When ZrCo2Ga5 in I4/mmm is calculated with DFT (r2SCAN), the reflectance dip wavelength is 440 nm and the reflectance at the dip minimum is 47 %.
When Ti2CBi in P63/mmc is calculated with DFT (r2SCAN), the reflectance dip wavelength is 480 nm and the reflectance at the dip minimum is 44 %.
When ScCuAuZn in F-43m is calculated with DFT (r2SCAN), the reflectance dip wavelength is 410 nm and the reflectance at the dip minimum is 32 %.
When Li2SbSe3 in C2/m is calculated with DFT (r2SCAN), the reflectance dip wavelength is 540 nm and the reflectance at the dip minimum is 23 %.
We ran DFT (r2SCAN) on Fr2TaPo3O12 in R-3m and found that its reflectance dip wavelength is 600 nm and its reflectance at the dip minimum is 14 %.
We ran DFT (r2SCAN) on CuAl2S4 in I-42m and found that its reflectance dip wavelength is 610 nm and its reflectance at the dip minimum is 8 %.
We ran DFT (r2SCAN) on PrPtSn in Pnma and found that its reflectance dip wavelength is 410 nm and its reflectance at the dip minimum is 39 %.
We ran r2SCAN+rVV10 on titanium diselenide (TiSe2) in R-3m and found that its reflectance dip wavelength is 500 nm and its reflectance at the dip minimum is 20 %.